DFT results

Au$_{5}$Li [F-43m]
functional: r2SCAN
cell volume (Z = 4): 454.4 Å³